{"compound": "MgSb2O2(PO4)2", "space_group": "P1", "method": "r²SCAN + spin-orbit coupling", "energy separation of the spin-split valence bands [meV]": 5, "magnitude of the conduction-band spin splitting [meV]": 0.00, "conduction-band spin-splitting coefficient α [eV Å]": 0.10}
{"compound": "Li2PbSiSe3S", "space_group": "Cm", "method": "r²SCAN + spin-orbit coupling", "energy separation of the spin-split valence bands [meV]": 11, "valence-band spin-splitting constant [eV Å]": 0.20, "magnitude of the conduction-band spin splitting [meV]": 750}
{"compound": "Zn2SiTe4", "space_group": "I-42m", "method": "r²SCAN + spin-orbit coupling", "energy separation of the spin-split valence bands [meV]": 0.00, "valence-band spin-splitting constant [eV Å]": 0.10, "magnitude of the conduction-band spin splitting [meV]": 2, "conduction-band spin-splitting coefficient α [eV Å]": 0.09}
{"compound": "Fr2AgCl7", "space_group": "I4/mmm", "method": "r²SCAN + spin-orbit coupling", "energy separation of the spin-split valence bands [meV]": 0.00, "valence-band spin-splitting constant [eV Å]": 0.00, "magnitude of the conduction-band spin splitting [meV]": 0.00, "conduction-band spin-splitting coefficient α [eV Å]": 0.00}